Computed values

formula; space group; system; theory; result
TiCr₂Pd₉; #123; -; r2SCAN; formation energy -0.32 eV per atom
AgCrZrS₄; #74; absolute temperature 600 K; r2SCAN; "frequency below which heat is carried in 100 nm grains (50%) 45 cm-1; frequency below which heat is carried in 100 nm grains (90%) 183 cm-1"